Computed values

hybrid DFT (HSE06) run on LaY3Se6 [P21/m] finished: calculated minimum direct band gap = 1.42 eV, calculated energy gap including spin-orbit interaction = 1.36 eV
r2SCAN+rVV10 run on MnPS3 [C2/m] finished: B/G ratio = 1.68, compressional wave velocity = 4.43 km s⁻¹, speed of sound (transverse waves) = 2.55 km s⁻¹, mean sound velocity vm = 2.84 km s⁻¹, Debye temp. = 309 K, κL,min = 0.71 W/mK
DFT (r2SCAN) run on Ti4CuGa3 [P4/mmm] finished: elastic stiffness constant C11 = 218 GPa, elastic stiffness constant C12 = 67.3 GPa, elastic stiffness constant C13 = 97.4 GPa, elastic stiffness constant C33 = 200 GPa, elastic stiffness constant C44 = 111 GPa, elastic stiffness constant C66 = 57.6 GPa
Kwant, on bands from HSE06 with spin-orbit coupling run on SrS3 [Aea2] finished: peak forward tunneling current density = -3.14 log₁₀ of A/cm², zero-bias specific tunnel resistance = 1.2 log₁₀ of Ω cm², J_tunnel at 0.3 V reverse bias = 0.1 log₁₀ of A/cm²
DFT (r2SCAN) run on NaAmMo2O8 [I-4] finished: mh* (ab plane) = 23 mₑ
DFT (PBEsol) run on Al5P2As2Sb [I-4m2] finished: calculated Eg^dir = 0.894 eV
DFT (r2SCAN) run on GaSn2Bi [R3m] finished: ρ = 6.32 g/cm³, energy above the convex hull of competing phases = 18 meV/atom, cohesive energy = 2.88 eV per atom, N(EF) = 0.06 per eV per atom
DFT (r2SCAN) run on MgBeSe2 [Cm], T/K = 300 finished: phonon frequency at 50% of cumulative κ_lat (grain size 100 nm) = 81 1/cm, phonon frequency at 90% of cumulative κ_lat (grain size 100 nm) = 151 1/cm
HSE06+SOC run on GaP/AlAs0.375P0.625 heterostructure, pseudomorphic on GaP(001) finished: conduction band step from the first layer to the second layer = -0.585 eV, valence band step from the second layer to the first layer = 0.271 eV, calculated Eg(first layer) = 2.218 eV, calculated Eg(second layer) = 1.904 eV
r2SCAN+rVV10 run on NbW2ReSe8 [Imm2], neutral Re-on-W antisite, 24-atom cell finished: calculated largest gap near EF = 0.537 eV, calculated energy gap between occupied and unoccupied states = 0.000 eV
DFT (r2SCAN) run on YbAl2Si2 [P-3m1] finished: K0 = 70 GPa
hybrid DFT (HSE06) run on MgV2O4 [P1] finished: calculated minimum direct band gap = 2.74 eV
r2SCAN+rVV10 with HSE06 band edges run on CuAlS2(110) on a cubic C(110) substrate finished: valence band step from the substrate to the film = 0.12 eV, conduction band step from the substrate to the film = -2.04 eV
hybrid DFT (HSE06) run on TlHgGaF6 [P312], Ga on Hg's site (remark: further charges may be stable) finished: ε(+/0) − Ev = 2.69 eV, Ec − ε(+/0) = 1.20 eV
DFT (r2SCAN) run on Mg2ZnWO6 [R3] finished: formation energy relative to the convex hull = 38 meV/atom, cohesive energy = 5.47 eV per atom, ρ = 6.11 g/cm³, E_form (SOC) = -2.471 eV per atom
DFT (r2SCAN) run on La2Pd4GaSi3 [P-4m2] finished: ε1 at 633 nm = -4.2, optical dielectric constant (imaginary part, 633 nm) = 13
r2SCAN with HSE06 band edges run on CdZn4S5 [P3m1], F on S's site, site 1b at 1/3 2/3 0.18, in the growth that favours it most finished: E_form at the VBM (q = +1) = -0.79 eV, E_form at the VBM (q = -1) = 1.93 eV
r2SCAN, from the optical spectrum run on YNiB4 [I4/mmm] finished: plasma frequency of the Drude term = 2.76 eV
hybrid DFT (HSE06) run on wurtzite BeSe, H at an interstitial site finished: ε(+/-) − Ev = 1.47 eV, Ec − ε(+/-) = 2.65 eV
DFT (r2SCAN) run on Ba5Ag6 [Cmmm] finished: K0 = 24 GPa
DFT (r2SCAN) run on SrMgPd [P21/c] finished: total magnetic moment per atom = 0.00 μB per atom
DFT (r2SCAN) run on Ta9O21(PO4) [I-4] finished: mh* (ab plane) = 5.4 mₑ, effective hole mass along the crystallographic c axis = 3.6 mₑ
r2SCAN+U+rVV10 run on Cs3MoBr7 [Cm] finished: dNN(Mo–Br) = 2.54 angstrom, dNN(Cs–Br) = 3.52 angstrom
hybrid DFT (HSE06) run on Cs2AgBiCl6 double perovskite [Fm-3m] finished: calculated minimum direct band gap = 3.83 eV, calculated energy gap including spin-orbit interaction = 2.27 eV, calculated spin-orbit-corrected direct band-gap energy = 2.76 eV [expt.: band gap = 2.8 eV (indirect)]